{"formula": "Dy2O3", "sg": "P-3m1", "case": "Ca on Dy's site", "xc": "r2SCAN with HSE06 band edges", "remark": "4f levels left out", "acceptor ionization energy (-1/0) [eV]": 0.75, "acceptor level (-1/0) below Ec [eV]": 5.00}